DFT results

VTaCN [P-6m2] by BLYP -> volume of the conventional unit cell (4 atoms) 48.40 Å³, volume per atom 12.10 Å³
KAg2VO4 [I-42d] by r2SCAN+rVV10 -> unit cell volume 453.1 Å³, number of atoms in the cell 32
Li2Ag3F6 (lithium silver fluoride) [C2/m] by SevenNet-0 (machine-learned potential) -> cell volume V (Z = 2) 285.4 Å³
GeO2 [Pbca] by HSEsol -> cell volume 226.3 Å³, number of formula units Z 8
Ba2MgF6 (barium magnesium fluoride) [Fm-3m] by r²SCAN -> unit-cell volume (Z = 4) 531.7 Å³, volume per atom 14.77 Å³
Sr-Pt-Sn compound SrPt3Sn2 [P6/mmm] by PET-MAD-S 1.6 (machine-learned potential) -> conventional cell volume (6 atoms) 126.1 Å³
PbMgLa2O5 [Immm] by rSCAN -> unit cell volume (18 atoms) 270.6 Å³
Hf-Tc-Rh compound Hf2TcRh [P4/mmm] by r²SCAN -> unit cell volume (4 atoms) 68.56 Å³